Computed values

Task: estimate the DFT (r2SCAN) result for tetragonal PdO (space group P42/mmc).
Answer: volume of the conventional unit cell 50.12 Å³ and number of atoms in the cell 4

Q: What does HSE12s give for monoclinic Cd2 Ge1 Rh2 (space group C2/m)?
A: The volume of the conventional unit cell is 175.6 Å³ and the number of atoms in the cell is 10.

Q: What does DFT (r2SCAN) give for Sc3Zr3MnSb2 (space group P-62m)?
A: The volume of the conventional unit cell (9 atoms) is 197.2 Å³ and the volume per atom is 21.91 Å³.

Q: What does PET-OMAD-S (machine-learned potential) give for tetragonal Sc1 Zr4 (space group I4/m)?
A: The volume of the conventional unit cell is 222.6 Å³ and the number of atoms in the cell is 10.

Q: What does DFT-PBEsol give for orthorhombic Cs1 Hg2 Li2 Rb1 Se4 (space group Cmm2)?
A: The volume of the conventional unit cell is 571.9 Å³ and the number of formula units Z is 2.

Q: What does PET-OMAD-S (machine-learned potential) give for monoclinic Al2 As1 Ga6 P5 Sb2 (space group Pm)?
A: The volume of the conventional unit cell is 358.2 Å³ and the number of atoms in the cell is 16.

Q: What does DFT (r2SCAN) give for tetragonal In1 Ni14 Ta1 (space group P4/mmm)?
A: The volume of the conventional unit cell is 182.9 Å³, the number of atoms in the cell is 16 and the volume per atom is 11.43 Å³.

Q: What does r2SCAN+rVV10 give for triclinic C13H11N3O (space group P-1)?
A: The volume of the conventional unit cell (56 atoms) is 523.0 Å³ and the volume per atom is 9.340 Å³.